Computed values

## thallium chlorate (R3m, #160), p-type carriers
r²SCAN+SOC results
300 K Seebeck coefficient when doped to 1e+18 carriers per cubic centimeter: 776 uV/K
300 K Seebeck coefficient when doped to 1e+19 carriers per cubic centimeter: 578 uV/K
300 K Seebeck coefficient when doped to 1e+20 carriers per cubic centimeter: 382 uV/K
300 K Seebeck coefficient when doped to 1e+21 carriers per cubic centimeter: 196 uV/K

## B-type scandium oxide (C2/m, #12), electron carriers
r²SCAN+SOC results
300 K Seebeck coefficient when doped to 1e+18 carriers per cubic centimeter: -621 uV/K
300 K Seebeck coefficient when doped to 1e+19 carriers per cubic centimeter: -424 uV/K
300 K Seebeck coefficient when doped to 1e+20 carriers per cubic centimeter: -238 uV/K
300 K Seebeck coefficient when doped to 1e+21 carriers per cubic centimeter: -106 uV/K

## cinnabar-type mercury telluride, electron carriers
HSE06+SOC results
300 K Seebeck coefficient when doped to 1e+18 carriers per cubic centimeter: -354 uV/K
300 K Seebeck coefficient when doped to 1e+19 carriers per cubic centimeter: -183 uV/K
300 K Seebeck coefficient when doped to 1e+20 carriers per cubic centimeter: -104 uV/K

## BaSi6N8 (Imm2), electrons
HSE06+SOC results
300 K Seebeck coefficient when doped to 1e+18 carriers per cubic centimeter: -574 uV/K
300 K Seebeck coefficient when doped to 1e+19 carriers per cubic centimeter: -376 uV/K
300 K Seebeck coefficient when doped to 1e+20 carriers per cubic centimeter: -188 uV/K
300 K Seebeck coefficient when doped to 1e+21 carriers per cubic centimeter: -48 uV/K

## CaLaBiTe (R3m, #160), p-type carriers
r²SCAN+SOC results
remark: The undoped crystal's own electrons and holes change the coefficient by 10 μV/K or more up to 10¹⁹ per cm³ at 300 K, up to 10¹⁹ at 600 K and up to 10²⁰ at 900 K, and the second set's often at heavier doping and lower temperature too. Those values, of which some even have their sign reversed, hang on the gap, and on giving electrons and holes the same relaxation time. r2SCAN usually makes a gap too narrow. HSE06 gives these bands a gap of 0.14 eV
300 K Seebeck coefficient when doped to 1e+18 carriers per cubic centimeter: 19 uV/K
300 K Seebeck coefficient when doped to 1e+19 carriers per cubic centimeter: 186 uV/K
300 K Seebeck coefficient when doped to 1e+20 carriers per cubic centimeter: 83 uV/K
300 K Seebeck coefficient when doped to 1e+21 carriers per cubic centimeter: 26 uV/K

## Ba3Zr2S7 (I4/mmm), holes
r²SCAN+SOC results
remark: The undoped crystal's own electrons and holes change the coefficient by 10 μV/K or more up to 10¹⁸ per cm³ at 600 K and up to 10¹⁹ at 900 K, and the second set's often at heavier doping and lower temperature too. Those values, of which some even have their sign reversed, hang on the gap, and on giving electrons and holes the same relaxation time. r2SCAN usually makes a gap too narrow. HSE06 gives these bands a gap of 1.24 eV
300 K Seebeck coefficient when doped to 1e+18 carriers per cubic centimeter: 564 uV/K
300 K Seebeck coefficient when doped to 1e+19 carriers per cubic centimeter: 368 uV/K
300 K Seebeck coefficient when doped to 1e+20 carriers per cubic centimeter: 185 uV/K
300 K Seebeck coefficient when doped to 1e+21 carriers per cubic centimeter: 95 uV/K

## Ag₃In(AsO₄)₂ (C2/m, #12), electron carriers
HSE06+SOC results
300 K Seebeck coefficient when doped to 1e+18 carriers per cubic centimeter: -346 uV/K
300 K Seebeck coefficient when doped to 1e+19 carriers per cubic centimeter: -162 uV/K
300 K Seebeck coefficient when doped to 1e+20 carriers per cubic centimeter: -45 uV/K

## Ti₂FePtSb₂ (I4̄2d, #122), p-type carriers
HSE06+SOC results
300 K Seebeck coefficient when doped to 1e+18 carriers per cubic centimeter: 597 uV/K
300 K Seebeck coefficient when doped to 1e+19 carriers per cubic centimeter: 406 uV/K
300 K Seebeck coefficient when doped to 1e+20 carriers per cubic centimeter: 249 uV/K
300 K Seebeck coefficient when doped to 1e+21 carriers per cubic centimeter: 121 uV/K

## Sr3CaPtO6 (R-3c), electrons
r²SCAN+SOC results
300 K Seebeck coefficient when doped to 1e+18 carriers per cubic centimeter: -783 uV/K
300 K Seebeck coefficient when doped to 1e+19 carriers per cubic centimeter: -584 uV/K
300 K Seebeck coefficient when doped to 1e+20 carriers per cubic centimeter: -386 uV/K
300 K Seebeck coefficient when doped to 1e+21 carriers per cubic centimeter: -191 uV/K

## Sr₂Zn₂Sb₂O (P6₃/mmc, #194), p-type carriers
HSE06+SOC results
300 K Seebeck coefficient when doped to 1e+18 carriers per cubic centimeter: 309 uV/K
300 K Seebeck coefficient when doped to 1e+19 carriers per cubic centimeter: 137 uV/K
300 K Seebeck coefficient when doped to 1e+20 carriers per cubic centimeter: 44 uV/K

## TiRuSi (Pnma), electrons
r²SCAN+SOC results
remark: The undoped crystal's own electrons and holes change the coefficient by 10 μV/K or more up to 10²¹ per cm³ at 300 K, up to 10²¹ at 600 K and up to 10²¹ at 900 K, and the second set's often at heavier doping and lower temperature too. Those values hang on the overlap, and on giving electrons and holes the same relaxation time. HSE06 gives these bands no gap
300 K Seebeck coefficient when doped to 1e+18 carriers per cubic centimeter: -24 uV/K
300 K Seebeck coefficient when doped to 1e+19 carriers per cubic centimeter: -25 uV/K
300 K Seebeck coefficient when doped to 1e+20 carriers per cubic centimeter: -26 uV/K
300 K Seebeck coefficient when doped to 1e+21 carriers per cubic centimeter: -36 uV/K

## ordered Cd₀.₅Zn₀.₅Se (Pmn2₁, #31), p-type carriers
r²SCAN+SOC results
300 K Seebeck coefficient when doped to 1e+18 carriers per cubic centimeter: 447 uV/K
300 K Seebeck coefficient when doped to 1e+19 carriers per cubic centimeter: 257 uV/K
300 K Seebeck coefficient when doped to 1e+20 carriers per cubic centimeter: 114 uV/K
300 K Seebeck coefficient when doped to 1e+21 carriers per cubic centimeter: 43 uV/K

## PtSe (P42/mmc), electrons
HSE06+SOC results
300 K Seebeck coefficient when doped to 1e+18 carriers per cubic centimeter: -464 uV/K
300 K Seebeck coefficient when doped to 1e+19 carriers per cubic centimeter: -270 uV/K
300 K Seebeck coefficient when doped to 1e+20 carriers per cubic centimeter: -104 uV/K
300 K Seebeck coefficient when doped to 1e+21 carriers per cubic centimeter: -41 uV/K

## antiperovskite Y₃InC, p-type carriers
HSE06+SOC results
300 K Seebeck coefficient when doped to 1e+18 carriers per cubic centimeter: -37 uV/K
300 K Seebeck coefficient when doped to 1e+19 carriers per cubic centimeter: -34 uV/K
300 K Seebeck coefficient when doped to 1e+20 carriers per cubic centimeter: 3 uV/K
300 K Seebeck coefficient when doped to 1e+21 carriers per cubic centimeter: 38 uV/K

## γ-tellurium dioxide, electron carriers
HSE06+SOC results
300 K Seebeck coefficient when doped to 1e+18 carriers per cubic centimeter: -515 uV/K
300 K Seebeck coefficient when doped to 1e+19 carriers per cubic centimeter: -320 uV/K
300 K Seebeck coefficient when doped to 1e+20 carriers per cubic centimeter: -145 uV/K
300 K Seebeck coefficient when doped to 1e+21 carriers per cubic centimeter: -48 uV/K

## Dy₂O₂(CN₂) (P3̄m1, #164), electron carriers
HSE06 results
300 K Seebeck coefficient when doped to 1e+18 carriers per cubic centimeter: -455 uV/K
300 K Seebeck coefficient when doped to 1e+19 carriers per cubic centimeter: -262 uV/K
300 K Seebeck coefficient when doped to 1e+20 carriers per cubic centimeter: -100 uV/K
300 K Seebeck coefficient when doped to 1e+21 carriers per cubic centimeter: -35 uV/K

## perovskite strontium hafnium sulfide, p-type carriers
r²SCAN+SOC results
300 K Seebeck coefficient when doped to 1e+18 carriers per cubic centimeter: 460 uV/K
300 K Seebeck coefficient when doped to 1e+19 carriers per cubic centimeter: 270 uV/K
300 K Seebeck coefficient when doped to 1e+20 carriers per cubic centimeter: 115 uV/K
300 K Seebeck coefficient when doped to 1e+21 carriers per cubic centimeter: 53 uV/K

## Ag₂ZrTe₃ (C2/m, #12), electron carriers
HSE06+SOC results
300 K Seebeck coefficient when doped to 1e+18 carriers per cubic centimeter: -583 uV/K
300 K Seebeck coefficient when doped to 1e+19 carriers per cubic centimeter: -385 uV/K
300 K Seebeck coefficient when doped to 1e+20 carriers per cubic centimeter: -187 uV/K
300 K Seebeck coefficient when doped to 1e+21 carriers per cubic centimeter: -16 uV/K

## inverse spinel magnesium gallate (Imma, #74), electron carriers
r²SCAN+SOC results
300 K Seebeck coefficient when doped to 1e+18 carriers per cubic centimeter: -333 uV/K
300 K Seebeck coefficient when doped to 1e+19 carriers per cubic centimeter: -151 uV/K
300 K Seebeck coefficient when doped to 1e+20 carriers per cubic centimeter: -41 uV/K

## LaInTeO₆ (P312, #149), p-type carriers
r²SCAN+SOC results
300 K Seebeck coefficient when doped to 1e+18 carriers per cubic centimeter: 775 uV/K
300 K Seebeck coefficient when doped to 1e+19 carriers per cubic centimeter: 577 uV/K
300 K Seebeck coefficient when doped to 1e+20 carriers per cubic centimeter: 380 uV/K
300 K Seebeck coefficient when doped to 1e+21 carriers per cubic centimeter: 190 uV/K

## ZnBeTe₂ (I4̄2d, #122), p-type carriers
r²SCAN+SOC results
300 K Seebeck coefficient when doped to 1e+18 carriers per cubic centimeter: 448 uV/K
300 K Seebeck coefficient when doped to 1e+19 carriers per cubic centimeter: 254 uV/K
300 K Seebeck coefficient when doped to 1e+20 carriers per cubic centimeter: 95 uV/K
300 K Seebeck coefficient when doped to 1e+21 carriers per cubic centimeter: 29 uV/K

## Sr₂Mg₂P₃ (C2/m, #12), electron carriers
r²SCAN+SOC results
remark: The undoped crystal's own electrons and holes change the coefficient by 10 μV/K or more up to 10¹⁹ per cm³ at 900 K, and the second set's often at heavier doping and lower temperature too. Those values hang on the gap, and on giving electrons and holes the same relaxation time. r2SCAN usually makes a gap too narrow. HSE06 gives these bands a gap of 1.10 eV
300 K Seebeck coefficient when doped to 1e+18 carriers per cubic centimeter: -488 uV/K
300 K Seebeck coefficient when doped to 1e+19 carriers per cubic centimeter: -294 uV/K
300 K Seebeck coefficient when doped to 1e+20 carriers per cubic centimeter: -126 uV/K

## molybdenum disulfide (P6₃/mmc, #194), p-type carriers
HSE06+SOC results
300 K Seebeck coefficient when doped to 1e+18 carriers per cubic centimeter: 482 uV/K
300 K Seebeck coefficient when doped to 1e+19 carriers per cubic centimeter: 286 uV/K
300 K Seebeck coefficient when doped to 1e+21 carriers per cubic centimeter: 47 uV/K

## CsAs3O8 (C2/c), electrons
HSE06+SOC results
300 K Seebeck coefficient when doped to 1e+18 carriers per cubic centimeter: -401 uV/K
300 K Seebeck coefficient when doped to 1e+19 carriers per cubic centimeter: -211 uV/K
300 K Seebeck coefficient when doped to 1e+20 carriers per cubic centimeter: -67 uV/K

## scheelite-type hafnium germanate, p-type carriers
r²SCAN+SOC results
300 K Seebeck coefficient when doped to 1e+18 carriers per cubic centimeter: 771 uV/K
300 K Seebeck coefficient when doped to 1e+19 carriers per cubic centimeter: 573 uV/K
300 K Seebeck coefficient when doped to 1e+20 carriers per cubic centimeter: 376 uV/K
300 K Seebeck coefficient when doped to 1e+21 carriers per cubic centimeter: 186 uV/K

## silica (Ibam, #72), electron carriers
HSE06+SOC results
300 K Seebeck coefficient when doped to 1e+18 carriers per cubic centimeter: -405 uV/K
300 K Seebeck coefficient when doped to 1e+19 carriers per cubic centimeter: -214 uV/K
300 K Seebeck coefficient when doped to 1e+20 carriers per cubic centimeter: -70 uV/K

## ordered ZnTe₀.₅S₀.₅ (P4̄m2, #115), p-type carriers
HSE06+SOC results
300 K Seebeck coefficient when doped to 1e+18 carriers per cubic centimeter: 362 uV/K
300 K Seebeck coefficient when doped to 1e+19 carriers per cubic centimeter: 182 uV/K
300 K Seebeck coefficient when doped to 1e+20 carriers per cubic centimeter: 83 uV/K
300 K Seebeck coefficient when doped to 1e+21 carriers per cubic centimeter: 58 uV/K

## ordered Mg₀.₅Cd₀.₅Se (Cm, #8), p-type carriers
r²SCAN+SOC results
300 K Seebeck coefficient when doped to 1e+18 carriers per cubic centimeter: 541 uV/K
300 K Seebeck coefficient when doped to 1e+19 carriers per cubic centimeter: 347 uV/K
300 K Seebeck coefficient when doped to 1e+20 carriers per cubic centimeter: 176 uV/K
300 K Seebeck coefficient when doped to 1e+21 carriers per cubic centimeter: 54 uV/K

## BaP₃ (C2/m, #12), electron carriers
HSE06+SOC results
300 K Seebeck coefficient when doped to 1e+18 carriers per cubic centimeter: -448 uV/K
300 K Seebeck coefficient when doped to 1e+19 carriers per cubic centimeter: -253 uV/K
300 K Seebeck coefficient when doped to 1e+20 carriers per cubic centimeter: -83 uV/K

## Dion–Jacobson CsNdTa₂O₇ (P4/mmm, #123), electron carriers
HSE06 results
300 K Seebeck coefficient when doped to 1e+18 carriers per cubic centimeter: -466 uV/K
300 K Seebeck coefficient when doped to 1e+19 carriers per cubic centimeter: -268 uV/K
300 K Seebeck coefficient when doped to 1e+20 carriers per cubic centimeter: -82 uV/K
300 K Seebeck coefficient when doped to 1e+21 carriers per cubic centimeter: -19 uV/K

## dibarium silicide (Pnma, #62), electron carriers
HSE06+SOC results
300 K Seebeck coefficient when doped to 1e+18 carriers per cubic centimeter: -351 uV/K
300 K Seebeck coefficient when doped to 1e+19 carriers per cubic centimeter: -169 uV/K
300 K Seebeck coefficient when doped to 1e+20 carriers per cubic centimeter: -57 uV/K

## bowieite (rhodium(III) sulfide), electron carriers
r²SCAN+SOC results
remark: The undoped crystal's own electrons and holes change the coefficient by 10 μV/K or more up to 10¹⁹ per cm³ at 600 K and up to 10²⁰ at 900 K, and the second set's often at heavier doping and lower temperature too. Those values, of which some even have their sign reversed, hang on the gap, and on giving electrons and holes the same relaxation time. r2SCAN usually makes a gap too narrow
300 K Seebeck coefficient when doped to 1e+18 carriers per cubic centimeter: -575 uV/K
300 K Seebeck coefficient when doped to 1e+19 carriers per cubic centimeter: -378 uV/K
300 K Seebeck coefficient when doped to 1e+20 carriers per cubic centimeter: -195 uV/K
300 K Seebeck coefficient when doped to 1e+21 carriers per cubic centimeter: -111 uV/K